Ag2Ga2GeO6 (space group C2/m), electrons by HSE06 + spin-orbit coupling -> Seebeck coefficient S at T = 900 K and doping concentration 1e+18 cm⁻³ -523 uV/K, Seebeck coefficient S at T = 900 K and doping concentration 1e+19 cm⁻³ -326 uV/K, Seebeck coefficient S at T = 900 K and doping concentration 1e+20 cm⁻³ -147 uV/K
Ti3VS4 (space group P2/m, #10) by r2SCAN meta-GGA -> ΔHf -1.5 eV per atom
LaRhGe2 (space group Cmcm, #63) by r2SCAN meta-GGA -> ħω_max 31 meV
Sb8Se3S9 (space group P-1), F on S's site, site 2i at 0.06 0.06 0.38 by r2SCAN+rVV10 with HSE06 band edges (remark: further charges may be stable) -> ZPL energy for hole capture by the -1 charge state 1.12 eV, lattice relaxation energy for hole capture by the -1 charge state 0.79 eV, average phonon energy for hole capture in charge state -1 11 meV, S (Huang–Rhys, lower bound) for h⁺ capture at q = -1 69.3, ΔEb (classical, nonradiative hole capture, q = -1) 0.03 eV